Calculated properties

Crystal	Space group	Case	Functional	Remark	Result
CuHg2AlTe4	Pmn21, no. 31	-	r2SCAN+rVV10	-	effective mass of holes in the a direction 0.52 m_e; hole effective mass along the b axis 0.80 m_e; hole effective mass along c 1.1 m_e
C14H34CuN4O18S2	P-1, no. 2	-	r2SCAN+rVV10	-	energy above hull (E_hull) 115 meV atom⁻¹; cohesive energy Ec 4.37 eV/atom; crystal density 1.76 g/cm^3
MgGa2	P63/mmc	(0001) surface, 10.2 Å film	r²SCAN	-	N(E) within ~0.2 eV of EF 0.317 states/eV per atom
Nb2AuAl3	P63/mmc, no. 194	-	r²SCAN	-	bulk modulus B0 166 GPa
P6422 TaSi2(0001) on Pnma PtSi(101)	-	-	r2SCAN+rVV10	-	interface separation energy 3.55 J m⁻²; shortest nearest-neighbour distance across the interface 2.37 Å; Φ(TaSi2) − Φ(PtSi) -0.823 eV
AgCu3In4Te8	P1, no. 1	-	r2SCAN+rVV10	-	E_f -0.33 eV/atom
ZnSiTeO6	P-31c, no. 163	at 300 kelvin	r²SCAN	-	lattice thermal conductivity (κl) along [100] 9.3 W/(m·K); lattice thermal conductivity κl in the b direction 9.3 W/(m·K); κL,c 5.4 W/(m·K)
KTcF8	P4/nmm, no. 129	-	r²SCAN	-	E_f -2.22 eV/atom
SrGdCuTeS2	Cmcm	-	r2SCAN+rVV10	-	average electron effective mass 0.81 m_e
Fe3Ni4Pt	Pmma, no. 51	-	r²SCAN	-	Fermi-level DOS projected onto Fe 3d orbitals (per eV per Fe atom) 0.41; Fermi-level DOS projected onto Ni 3d orbitals (per eV per Ni atom) 0.44; Fermi-level DOS projected onto Pt 5d orbitals (per eV per Pt atom) 0.36
Co2Ni3Pt5Cu6	P1, no. 1	P1 ordering, 41% unlike pairs	HSE06	-	computed E_gap 0.00 eV
CuCd(SeO3)2	P21/c	-	HSE06	-	max. abs. magnetic moment per Cu atom (within atomic spheres) 0.75 μ_B
Fe2Rh	P4/mmm, no. 123	-	r²SCAN	-	electronic density of states at the Fermi level N(EF) 0.31 per eV per atom
K3NaZr2Te6	C2/m	-	r2SCAN+rVV10	-	elastic stiffness constant C11 55.1 GPa; elastic stiffness constant C12 15.8 GPa; elastic stiffness constant C13 17.5 GPa; elastic stiffness constant C22 54.7 GPa; elastic stiffness constant C23 18.2 GPa; elastic stiffness constant C33 49.4 GPa
HfV2C2	Imm2, no. 44	-	r²SCAN	-	crystal density 8.565 g/cm^3; mean nearest-neighbour (NN) spacing 2.042 Å
yttrium mononitride	P63/mmc, no. 194	-	r²SCAN	-	pressure derivative of the band gap -7.3 meV/GPa; computed ∂Eg/∂(ln V) 1.00 eV; computed V(∂Eg^dir/∂V) 1.97 eV; incompressibility K 137 GPa
Li4Ca3Si2N6	C2/m, no. 12	-	r²SCAN	-	pressure derivative of the band gap 9.8 meV/GPa; computed ∂Eg/∂(ln V) -1.05 eV; computed V(∂Eg^dir/∂V) -1.03 eV; incompressibility K 106 GPa
EuSn(PO4)2	C2/m, no. 12	-	r²SCAN	-	principal component of the electric field gradient at the europium site -17.9 ×10²¹ V/m²; EFG asymmetry parameter η at the Eu site 0.40; abs(CQ) for Eu 391 MHz; highest NQR transition frequency for Eu 114 MHz; principal component of the electric field gradient at the tin site -5.31 ×10²¹ V/m²; EFG asymmetry parameter η at the Sn site 0.22
Li12Mo6O23(O2)	P1, no. 1	NSP calculation	r2SCAN+rVV10	-	mean atomic volume 12.9 Å^3/atom
V12Ge3As	Pmmm	-	r²SCAN	-	real part of the dielectric constant at a wavelength of 633 nm 2.4; imaginary part of the relative permittivity at 633 nm 33
Pt6AgSb	Fm-3m, no. 225	-	r²SCAN	-	principal component of the electric field gradient at the silver site 0.00 ×10²¹ V/m²; principal component of the electric field gradient at the antimony site 0.00 ×10²¹ V/m²
Mn2CoPd	P4/mmm	-	r²SCAN	-	bulk modulus B0 157 GPa
Ti3Ag	Pm-3n, no. 223	-	r²SCAN	-	volume-normalised absorption cross-section of a small spherical particle in water over 400–700 nm 19 μm²/μm³; volume-normalised absorption cross-section of a small spherical particle in water over 700–1350 nm 3.2 μm²/μm³
K3MgV2F9	P-3m1	-	r2SCAN+U shifted to the HSE06 gap	-	direct absorption edge (α = 1 μm⁻¹) 5.82 eV; computed onset–gap separation (E_onset − E_gap) 1.87 eV; direct absorption edge (α = 10 μm⁻¹) 5.85 eV; direct optical absorption coefficient α at λ = 589 nm 0.00 per μm; ideal solar cell efficiency for a 0.5 μm thick absorber with direct absorption only 0.0 %
Cu2MoO4	Fd-3m	-	HSE06	-	electronic contribution to the dielectric constant 7.52; refraction index 2.74; refractive index anisotropy (Δn) 0.000; reflectance in the transparent region below the gap 0.217; electronic part of the polarisability (αel) 12.9 Å³ per formula unit
HfGa3 on Si(111)	-	-	r²SCAN	-	interface energy 1.01 J m⁻²
Ba6Se3Te2S	C2/m, no. 12	-	AM05	doubtful: it includes the strain energy of another functional's geometry	E_f -1.93 eV/atom
Si2BAsO8	P-4, no. 81	-	r²SCAN	-	static k value 4.8
rutile stannic oxide	-	C incorporated on the O sublattice (CO)	HSE06	C_O(+4) may not be converged; the host may rearrange around C_O(+4)	total magnetisation (charge state +4) 0 μ_B
Ba2Te3	I41/amd, no. 141	-	r2SCAN+rVV10	-	E_f -1.63 eV/atom
MgPb2SnSe4	C2/m, no. 12	-	HSE06	-	mean atomic volume 26.7 Å^3/atom
LiBrO4·3H2O	P63mc	-	r2SCAN+rVV10 shifted to the HSE06 gap	-	n⊥c (λ = 589 nm) 1.64; refractive index along the c axis at 589 nm 1.61